{"formula": "TiFeIrAl", "sg": "#216", "xc": "PET-OMat-S (machine-learned potential)", "unit cell volume [Å³]": 213.8, "number of atoms in the cell": 16}